Simulation summary

γ-GeSe in P63mc, at 600 K; r²SCAN+rVV10; 3rd-order/2nd-order force ratio in percent for thermal displacements with classical statistics 27; four-phonon scattering as a percentage of all scattering of heat-carrying phonons 12; Wigner coherence term as a percentage of total κL 5
L12 Rh3Ta, at 600 K; r2SCAN meta-GGA; 3rd-order/2nd-order force ratio in percent for thermal displacements with classical statistics 18; four-phonon scattering as a percentage of all scattering of heat-carrying phonons 26; Wigner coherence term as a percentage of total κL 2
Ga2CaBa2P4 in C2/m, at 300 K; r²SCAN+rVV10; 3rd-order/2nd-order force ratio in percent for thermal displacements with classical statistics 20; four-phonon scattering as a percentage of all scattering of heat-carrying phonons 6; Wigner coherence term as a percentage of total κL 4
SrRuN3 in P2/m, at 300 K; r2SCAN meta-GGA; 3rd-order/2nd-order force ratio in percent for thermal displacements with classical statistics 18; four-phonon scattering as a percentage of all scattering of heat-carrying phonons 8; Wigner coherence term as a percentage of total κL 5
double perovskite ScBa2SbO6, at 600 K; r2SCAN meta-GGA; 3rd-order/2nd-order force ratio in percent for thermal displacements with classical statistics 20; four-phonon scattering as a percentage of all scattering of heat-carrying phonons 12; Wigner coherence term as a percentage of total κL 10
IrNiTeO6 in P-31c, at 600 K; r²SCAN+U; 3rd-order/2nd-order force ratio in percent for thermal displacements with classical statistics 18; four-phonon scattering as a percentage of all scattering of heat-carrying phonons 6; Wigner coherence term as a percentage of total κL 8
Ag2AlBO4 in I-4, at 600 K; r2SCAN meta-GGA; 3rd-order/2nd-order force ratio in percent for thermal displacements with classical statistics 21; four-phonon scattering as a percentage of all scattering of heat-carrying phonons 34; Wigner coherence term as a percentage of total κL 38
MgSr2SbAs in Cmc2_1, at 600 K; r²SCAN+rVV10; 3rd-order/2nd-order force ratio in percent for thermal displacements with classical statistics 26; four-phonon scattering as a percentage of all scattering of heat-carrying phonons 10; Wigner coherence term as a percentage of total κL 10
AlGaMnO4 in Cmcm, at 300 K; r²SCAN+U; 3rd-order/2nd-order force ratio in percent for thermal displacements with classical statistics 16; four-phonon scattering as a percentage of all scattering of heat-carrying phonons 6; Wigner coherence term as a percentage of total κL 2
La4K5Si4O16F in I-4, at 300 K; r2SCAN meta-GGA; 3rd-order/2nd-order force ratio in percent for thermal displacements with classical statistics 16; four-phonon scattering as a percentage of all scattering of heat-carrying phonons 7; Wigner coherence term as a percentage of total κL 22
ordered Sr3.5Ca0.5PtO6 in R32, at 600 K; r2SCAN meta-GGA; 3rd-order/2nd-order force ratio in percent for thermal displacements with classical statistics 22; four-phonon scattering as a percentage of all scattering of heat-carrying phonons 8; Wigner coherence term as a percentage of total κL 23
TeO3 in Pnma, at 300 K; r2SCAN meta-GGA; 3rd-order/2nd-order force ratio in percent for thermal displacements with classical statistics 13; four-phonon scattering as a percentage of all scattering of heat-carrying phonons 2; Wigner coherence term as a percentage of total κL 1
Hg2As3Br in C2/c, at 300 K; r²SCAN+rVV10; 3rd-order/2nd-order force ratio in percent for thermal displacements with classical statistics 17; four-phonon scattering as a percentage of all scattering of heat-carrying phonons 30; Wigner coherence term as a percentage of total κL 10
BiAgO2 in P2_1/m, at 600 K; r²SCAN+rVV10; 3rd-order/2nd-order force ratio in percent for thermal displacements with classical statistics 26; four-phonon scattering as a percentage of all scattering of heat-carrying phonons 17; Wigner coherence term as a percentage of total κL 14
strontium yttrium oxide in Pnma, at 300 K; r2SCAN meta-GGA; 3rd-order/2nd-order force ratio in percent for thermal displacements with classical statistics 14; four-phonon scattering as a percentage of all scattering of heat-carrying phonons 11; Wigner coherence term as a percentage of total κL 11
Mn3Mg2O8 in C2/m, at 300 K; r²SCAN+U; 3rd-order/2nd-order force ratio in percent for thermal displacements with classical statistics 13; four-phonon scattering as a percentage of all scattering of heat-carrying phonons 6; Wigner coherence term as a percentage of total κL 2
calcium tartrate in C222_1, at 300 K; r2SCAN meta-GGA; 3rd-order/2nd-order force ratio in percent for thermal displacements with classical statistics 13
sinhalite (AlMgBO4), at 600 K; r2SCAN meta-GGA; 3rd-order/2nd-order force ratio in percent for thermal displacements with classical statistics 16; four-phonon scattering as a percentage of all scattering of heat-carrying phonons 7; Wigner coherence term as a percentage of total κL 11
NiCaF6 in R-3, at 300 K; r²SCAN+U; 3rd-order/2nd-order force ratio in percent for thermal displacements with classical statistics 16; four-phonon scattering as a percentage of all scattering of heat-carrying phonons 41; Wigner coherence term as a percentage of total κL 28
Ga2Y4O9 in P2_1/c, at 300 K; r2SCAN meta-GGA; 3rd-order/2nd-order force ratio in percent for thermal displacements with classical statistics 15; four-phonon scattering as a percentage of all scattering of heat-carrying phonons 12; Wigner coherence term as a percentage of total κL 24
AlLa3S6 in Cmc2_1, at 600 K; r²SCAN+rVV10; 3rd-order/2nd-order force ratio in percent for thermal displacements with classical statistics 26; four-phonon scattering as a percentage of all scattering of heat-carrying phonons 8; Wigner coherence term as a percentage of total κL 13
PtZnF6 in R-3, at 300 K; r2SCAN meta-GGA; 3rd-order/2nd-order force ratio in percent for thermal displacements with classical statistics 17; four-phonon scattering as a percentage of all scattering of heat-carrying phonons 9; Wigner coherence term as a percentage of total κL 4
NbTaZnO6 in P2_12_12, at 300 K; r2SCAN meta-GGA; 3rd-order/2nd-order force ratio in percent for thermal displacements with classical statistics 14; four-phonon scattering as a percentage of all scattering of heat-carrying phonons 5; Wigner coherence term as a percentage of total κL 17
Cs2P2Se6 in Immm, at 300 K; r²SCAN+rVV10; 3rd-order/2nd-order force ratio in percent for thermal displacements with classical statistics 21; four-phonon scattering as a percentage of all scattering of heat-carrying phonons 18; Wigner coherence term as a percentage of total κL 14
ordered Mg0.5Cd0.5S in P-4m2, at 300 K; r2SCAN meta-GGA; 3rd-order/2nd-order force ratio in percent for thermal displacements with classical statistics 21; four-phonon scattering as a percentage of all scattering of heat-carrying phonons 14; Wigner coherence term as a percentage of total κL 1